DFT results

Ti5NbC3 in P31m, No. 157 by SG4 → volume of the unit cell (9 atoms) 117.0 Å³
ZrCo6Ge6 in P6/mmm, No. 191 by PBE → volume of the unit cell (Z = 1) 172.8 Å³
NiAgSe2S2 in P2/m, No. 10 by PET-OMat-S (machine-learned potential) → volume of the unit cell (Z = 1) 116.0 Å³
γ-silicon nitride by r2SCAN+D4 → volume of the unit cell 458.6 Å³, number of formula units Z 8
dicalcium aluminate (Ca2Al2O5) in Ima2, No. 46 by HSE06 → volume of the unit cell (Z = 4) 406.1 Å³
CsNb2AsS2 in P-6m2, No. 187 by r2SCAN+rVV10 → volume of the unit cell 123.5 Å³, number of atoms in the cell 6
Tc2MnSi in Fm-3m, No. 225 by r2SCAN → volume of the unit cell (16 atoms) 206.7 Å³
CuMnO2 in C2/m, No. 12 by PBE0 → volume of the unit cell (Z = 2) 93.04 Å³
Ta4MoSi3 in I4/mcm, No. 140 by SevenNet-l3i5 (machine-learned potential) → volume of the unit cell 505.4 Å³, number of atoms in the cell 32
Cs2RbSn3I9 in P-3m1, No. 164 by PET-OMAD-S (machine-learned potential) → volume of the unit cell 689.3 Å³, number of atoms in the cell 15
perovskite potassium magnesium trifluoride in Pm-3m, No. 221 by RPBE → volume of the unit cell 71.91 Å³, number of atoms in the cell 5, volume per atom 14.38 Å³
Cs2TlScF6 in Fm-3m, No. 225 by r2SCAN0 → volume of the unit cell 817.6 Å³, number of atoms in the cell 40, volume per atom 20.44 Å³
arsenic(III) iodide (AsI3) in R-3, No. 148 by rVV10 (remark: it relaxed far from the starting structure) → volume of the unit cell (hexagonal axes, 24 atoms) 910.1 Å³
HfW2N3 in R32 by OFR2 → volume of the unit cell (hexagonal axes) 381.2 Å³, number of atoms in the cell 36, volume per atom 10.59 Å³
BaPdTeO5 in Imma, No. 74 by r2SCAN+rVV10 → volume of the unit cell (32 atoms) 456.6 Å³
Pd2PtTe3Se3 in R3, No. 146 by TM → volume of the unit cell (hexagonal axes) 590.8 Å³, number of formula units Z 3